At the HSE06 hybrid DFT level, Ag2CdGeSeTe3 (Cm) shows a complexity factor of the holes in HSE06 of 1.0, a hole mass in HSE06, in the lightest direction of 0.17 mₑ, a hole mass in HSE06, in the heaviest direction of 1.25 mₑ, a least vertical distance from the holes' band to the next, near its edge, in HSE06 of 0.07 eV, an assured complexity factor of the holes in HSE06 of 1.0 and an assured density-of-states mass of the holes in HSE06 of 0.35 mₑ.
At the r²SCAN+rVV10 level, a random alloy of Ti0.1Zr0.9S3 (P21/m) shows a mean nearest neighbour distances (Ti–S) of 2.54 Å and a mean nearest neighbour distances (Zr–S) of 2.64 Å.